{"compound": "matlockite PbFCl", "method": "SCAN", "conventional cell volume [Å³]": 121.2, "number of atoms in the cell": 6}
{"compound": "Cu31YCa16O64", "space_group": "P-1, No. 2", "method": "r2SCAN+U", "conventional cell volume (112 atoms) [Å³]": 1240}
{"compound": "SnMnAgCuSe4", "space_group": "I-4, No. 82", "method": "PET-OMat-S (machine-learned potential)", "conventional cell volume (16 atoms) [Å³]": 412.6, "volume per atom [Å³]": 25.78}
{"compound": "tetragonal chromium monoboride", "method": "rev-vdW-DF2", "conventional cell volume (Z = 8) [Å³]": 131.8, "volume per atom [Å³]": 8.241}
{"compound": "C5H4NO3PSn", "space_group": "P21/c, No. 14", "method": "r2SCAN+rVV10", "conventional cell volume [Å³]": 738.6, "number of atoms in the cell": 60}
{"compound": "Ge2SbInSe5", "space_group": "P3m1, No. 156", "method": "rVV10", "conventional cell volume (Z = 2) [Å³]": 467.0}
{"compound": "Mn3Mo3B8", "space_group": "Pmm2, No. 25", "method": "r2SCAN", "conventional cell volume [Å³]": 124.2, "number of atoms in the cell": 14}
{"compound": "CaFeO2", "space_group": "P4/mmm", "method": "PBE", "conventional cell volume (Z = 1) [Å³]": 47.60, "volume per atom [Å³]": 11.90}
{"compound": "LiAgO", "space_group": "F-43m", "method": "PBEsol", "conventional cell volume [Å³]": 149.6, "number of atoms in the cell": 12}
{"compound": "Fe2DyBaO5", "space_group": "Pmma, No. 51", "method": "PBE+U", "conventional cell volume [Å³]": 242.1, "number of formula units Z": 2, "volume per atom [Å³]": 13.45}
{"compound": "Ti2NbAl9", "space_group": "Fmmm", "method": "PBEsol", "conventional cell volume [Å³]": 749.0, "number of atoms in the cell": 48, "volume per atom [Å³]": 15.60}
{"compound": "CoVSi", "space_group": "R-3m, No. 166", "method": "PBEsol", "conventional cell volume (hexagonal axes) [Å³]": 237.0, "number of formula units Z": 6}